Calculated properties

Crystal, Space group, Method, Remark, Result
Sc2CdO4, Fd-3m, r2SCANh, -, volume of the conventional unit cell (56 atoms) 724.1 Å³; volume per atom 12.93 Å³
ZnCu2SiSSe3, P1, DFT-PBEsol, -, volume of the unit cell 160.0 Å³; number of atoms in the cell 8
RuSn2SrBa3O10, Cmc2_1, DFT-r2SCAN, -, unit cell volume 1058 Å³; number of formula units Z 4
MnCaAsBr, Pmm2, DFT-PBEsol, not the ground state, cell volume V 93.92 Å³; number of atoms in the cell 4; volume per atom 23.48 Å³
α-GaPO4, -, PBE+D4, -, unit cell volume 227.1 Å³; number of formula units Z 3
MoW3, Pmm2, r2SCAN+rVV10+SOC, -, volume of the conventional unit cell 127.7 Å³; number of formula units Z 2; volume per atom 15.97 Å³
ordered Mg0.8Zn0.2Se, R3m, AM05, -, cell volume (hexagonal axes) 768.8 Å³; number of atoms in the cell 30
NH6AsO4, I-42d, vdW-DF2, -, unit-cell volume (48 atoms) 477.1 Å³
Sn2Co5Ag, Pm, MACE-MPA-0 (machine-learned potential), -, cell volume V 111.8 Å³; number of formula units Z 1
AlGaNAs, P3m1, PET-OMAD-S (machine-learned potential), -, unit-cell volume (8 atoms) 132.2 Å³
MgZnGe2O6, R3, PBE+D3, -, cell volume (hexagonal axes) 306.7 Å³; number of formula units Z 3
L12 Ni3Mn, -, TPSS, -, cell volume V 43.88 Å³; number of formula units Z 1
ZnCuOS, Pmmm, DFT-PBE, -, volume of the conventional unit cell 59.34 Å³; number of atoms in the cell 4; volume per atom 14.84 Å³
Al5Co4Nb, P4/mmm, DFT-r2SCAN, -, volume of the unit cell 124.1 Å³; number of formula units Z 1
Ba2Fe(CN)6, P-3, r2SCAN+rVV10, -, unit cell volume (15 atoms) 223.4 Å³
W2N, P63/mmc, SevenNet-0 (machine-learned potential), -, cell volume V 73.60 Å³; number of atoms in the cell 6
Zn3CdO4, Amm2, DFT-PBEsol, -, unit cell volume 215.3 Å³; number of formula units Z 2
ZnNiScY, F-43m, DFT-r2SCAN, -, volume of the unit cell 302.6 Å³; number of atoms in the cell 16; volume per atom 18.91 Å³
KSeO2F, P2_1/m, r2SCAN+rVV10, -, cell volume V 176.2 Å³; number of atoms in the cell 10; volume per atom 17.62 Å³
PdPtSi2, Pmc2_1, PET-OMat-S (machine-learned potential), -, cell volume (Z = 2) 121.7 Å³
ordered Sn0.25Ge0.25Si0.5S2, P3, MACE-MPA-0 (machine-learned potential), -, unit cell volume 399.5 Å³; number of atoms in the cell 12
MoSc2B6, P6/mmm, DFT (LDA), -, unit cell volume 80.24 Å³; number of atoms in the cell 9
CuPd2Ti, I4/mmm, r2SCAN+SOC, -, unit cell volume (8 atoms) 112.5 Å³
Cu3KRb2Sb2, R-3m, DFT-r2SCAN, -, "unit cell volume (hexagonal axes, Z = 3) 736.1 Å³; volume per atom 30.67 Å³"
MgTi5, P-6m2, optB88-vdW, -, unit cell volume 106.6 Å³; number of formula units Z 1
Pa4AuTl11F32, P1, PBE0, -, unit-cell volume (48 atoms) 972.5 Å³
ordered Mg0.25Cd0.75Se, C2/m, DFT-r2SCAN, -, unit cell volume (16 atoms) 358.6 Å³
Ca8Pd3Ag2, Cmmm, DFT-r2SCAN, -, conventional cell volume 736.1 Å³; number of formula units Z 2; volume per atom 28.31 Å³
ZnRu5Si4, P4/mmm, DFT-r2SCAN, -, unit cell volume (10 atoms) 125.6 Å³; volume per atom 12.56 Å³
InB4Sb5, R3m, DFT (LDA), -, unit-cell volume (hexagonal axes) 612.2 Å³; number of formula units Z 3; volume per atom 20.41 Å³
MoNbS3Se, P3m1, HSE06+D3(BJ), -, unit cell volume (Z = 1) 107.2 Å³; volume per atom 17.87 Å³
RhTe4, P2_1/c, DFT-r2SCAN, -, cell volume V 285.8 Å³; number of atoms in the cell 10